Simulation summary

crystal & symmetry & functional & unit cell volume [Å³] & number of formula units Z \\
\hline
PdCu4 & I4/m & EAM (force field) & 125.1 & 2 \\